Simulation summary

Crystal & Symmetry & System & Functional & Remark & Result \\
\hline
KAgPO₄ & Pna2₁ & - & DFT (r2SCAN) & - & electric field gradient V$_{zz}$ at P 3.60 ×10²¹ V/m²; η$_{Q}$(P) 0.72 \\
Ba$_{3}$Sr$_{3}$Ge$_{4}$ & Amm2 & - & DFT (r2SCAN) & - & formation enthalpy -0.60 eV per atom \\
Fe$_{10}$GaAl$_{5}$ & I422 & - & DFT (r2SCAN) & - & orbital-resolved DOS at E$_{F}$ for Fe 3d (eV⁻¹ per Fe atom) 0.53; orbital-resolved DOS at E$_{F}$ for Ga 4s (eV⁻¹ per Ga atom) 0.023; orbital-resolved DOS at E$_{F}$ for Ga 4p (eV⁻¹ per Ga atom) 0.17; orbital-resolved DOS at E$_{F}$ for Al 3p (eV⁻¹ per Al atom) 0.21 \\
orthorhombic Sr2Si & Pnma & Ni on Sr's site, site 4c at 0.15 0.25 0.58, in the growth that favours it most & r2SCAN with HSE06 band edges & further charges may be stable & formation energy at the VBM for charge state +2 1.65 eV; formation energy at the VBM for charge state +1 2.09 eV; formation energy at the VBM for charge state 0 2.43 eV; formation energy at the VBM for charge state -1 2.95 eV; formation energy at the VBM for charge state -2 3.84 eV \\
KTlI$_{2}$ & R3m & +3% strain applied along the [11$\bar{2}$0] axis & DFT (r2SCAN) & - & strain-induced change in total energy 1.208 meV atom⁻¹; uniaxial stress (tension positive) 0.289 GPa \\
Sc$_{2}$TeSe$_{2}$ & Immm & Se vacancy (V$_{Se}$) & hybrid DFT (HSE06) & further charges may be stable & transition level (2+/0) above E$_{v}$ 1.17 eV; transition level (2+/0) below E$_{c}$ 0.17 eV \\
Td-WTe$_{2}$ contact to single-layer MoS$_{2}$ & - & - & r2SCAN+rVV10 with HSE06 band edges & this method failed a lab check: a barrier's change between two contacts, against spectra & n-SBH 0.464 eV; p-SBH 1.61 eV \\
CdHgZn$_{2}$S$_{4}$ & I$\bar{4}$2m & +2% strain applied along the [001] axis & hybrid DFT (HSE06) & - & calculated bandgap energy 1.99 eV \\